{"formula": "MgPt₄Zn₂Ge", "sg": "P4/mmm, No. 123", "xc": "PET-OMat-S (machine-learned potential)", "second-order elastic constant C44 [GPa]": 50.35, "νH": 0.348}